Computed values

1. hexagonal Co6Ge2Si in P-62m: DFT (r2SCAN) (remark: another spin order may be lower) magnetic moment 6.99 μB/formula unit
2. cubic HfNiIrGa in F-43m: DFT (r2SCAN) total spin moment 0.00 μB/formula unit